| Crystal | Symmetry | Theory | Calculated direct band gap [eV] | Calculated fundamental gap including spin–orbit effects [eV] | Calculated minimum direct band gap with spin-orbit coupling [eV] |
|---|---|---|---|---|---|
| In5P3Te3 | Pmm2 | HSE06 | 0.31 | 0.29 | 0.29 |